Calculations on SrIrGaAl3 (Pmma, orthorhombic) with r2SCAN yield a cell volume V (12 atoms) of 236.5 Å³. Calculations on AcBiTe (Pnma) with r2SCAN yield a cell volume V of 432.2 Å³, a number of formula units Z of 4 and a volume per atom of 36.02 Å³. With r2SCAN, we obtain for ZrMo2 Laves phase a cell volume V of 438.5 Å³ and a number of atoms in the cell of 24. Calculations on TaRuFeIn (F-43m, cubic) with N12 yield a cell volume V (16 atoms) of 237.5 Å³. Calculations on SrCaMg8Ge6 (I4/mmm, tetragonal) with PBEsol yield a cell volume V (32 atoms) of 705.5 Å³ and a volume per atom of 22.05 Å³. With PET-OMAD-S (machine-learned potential), we obtain for Sc2In2GaN5 (R3m) a cell volume V (hexagonal axes) of 341.1 Å³ and a number of atoms in the cell of 30. With r2SCAN, we obtain for MgSrCu2 (P63/mmc, hexagonal) a cell volume V of 183.8 Å³, a number of atoms in the cell of 8 and a volume per atom of 22.98 Å³. Calculations on TiVSi4 (Amm2, orthorhombic) with PET-MAD-S 1.6 (machine-learned potential) yield a cell volume V of 160.1 Å³ and a number of formula units Z of 2. Calculations on V2NbTa2C5 (Immm, orthorhombic) with PET-OMat-S (machine-learned potential) yield a cell volume V of 210.4 Å³, a number of formula units Z of 2 and a volume per atom of 10.52 Å³. Calculations on Gd2TiO5 (Pnma) with r2SCAN yield a cell volume V (Z = 4) of 445.1 Å³. Calculations on Hf3Ti2NbN6 (Cm, monoclinic) with r2SCAN yield a cell volume V of 260.4 Å³ and a number of atoms in the cell of 24. With r²SCAN+rVV10, we obtain for BiInNbTe5 (P1, triclinic) a cell volume V of 2125 Å³ and a number of formula units Z of 8. With PBEsol, we obtain for Au4InSn2Sb (I4/mmm, tetragonal) a cell volume V of 359.4 Å³ and a number of atoms in the cell of 16. Calculations on NaSbO (P21/m) with r2SCAN yield a cell volume V of 112.1 Å³ and a number of atoms in the cell of 6. Calculations on CaIn2S3O (Cm, monoclinic) with PBEsol yield a cell volume V (14 atoms) of 291.7 Å³. With PBEsol+D3(BJ), we obtain for BaGeAs (P-6m2, hexagonal) a cell volume V (Z = 1) of 80.04 Å³. With r2SCAN, we obtain for Nb2Si (P-62m, hexagonal) a cell volume V (Z = 3) of 148.1 Å³. Calculations on Ca2VN3 (C2/c, monoclinic) with r2SCAN yield a cell volume V (48 atoms) of 670.6 Å³ and a volume per atom of 13.97 Å³. With r2SCAN, we obtain for ThCu3 (Cmcm, orthorhombic) a cell volume V of 271.0 Å³, a number of atoms in the cell of 16 and a volume per atom of 16.94 Å³. With r2SCAN, we obtain for TlAgOF2 (Pnma, orthorhombic) a cell volume V (20 atoms) of 297.2 Å³ and a volume per atom of 14.86 Å³. Calculations on trirutile NiSb2O6 with r²SCAN+U yield a cell volume V (Z = 2) of 201.1 Å³. With PBEsol, we obtain for CuGaO2 (I-42d) a cell volume V of 186.2 Å³, a number of atoms in the cell of 16 and a volume per atom of 11.64 Å³. Calculations on Y2GaP (Cmcm, orthorhombic) with HSE06 yield a cell volume V of 376.5 Å³ and a number of atoms in the cell of 16. With PET-MAD-S 1.6 (machine-learned potential), we obtain for MgHg4Te5 (I-4m2, tetragonal) a cell volume V of 703.4 Å³, a number of formula units Z of 2 and a volume per atom of 35.17 Å³.